Computed values

r²SCAN run on NH4AgBr3 (P-4m2) finished: color coordinate L* = 47, colour parameter a* = 13, CIELAB b* = 60, C* value in CIELAB color space = 62